La5Te5S2 (space group C2/m, monoclinic), (101) surface
functional: r2SCAN+rVV10
work function: 3.86 eV

VAl (space group P4/mmm), (201) surface
functional: r²SCAN
work function: 4.23 eV

Sr2Pt4Si3 (space group I-4m2, tetragonal), (100) surface, 8.3 Å film
functional: GGA-PBEsol
work function: 3.84 eV

η-carbide Mo4Co2C, (110) surface, 2 Mo termination above MoC
functional: r²SCAN
work function: 4.18 eV

Sc2V5Co6Sb7 (space group I-4m2, tetragonal), (001) surface
functional: GGA-PBEsol
work function: 3.07 eV

LaTi2Al20 (space group Fd-3m), (100) surface, ending in 2 Al over 4 Al (out of LaAl4) and 2 Al
functional: r²SCAN
work function: 4.39 eV

Mn2CoAs3 (space group P-3m1, trigonal), (01-13) surface
functional: r²SCAN
work function: 4.55 eV

TiPt5Si (space group P4/mmm, tetragonal), (111) surface
functional: r²SCAN
work function: 5.11 eV

BaYPt2Zn2 (space group P-3m1, trigonal), (10-11) surface, Y termination above Pt
functional: r²SCAN
work function: 2.85 eV

NiMnSe2 (space group P-3m1, trigonal), (10-12) surface, Se termination above NiMn
functional: r²SCAN
work function: 4.92 eV

TiIr2 (space group Cmmm, orthorhombic), (010) surface, 5.9 Å film
functional: r²SCAN
work function: 5.12 eV

KLa3Sc2Ru4As4O5 (space group P4/mmm, tetragonal), (001) surface
functional: r²SCAN
work function: 1.97 eV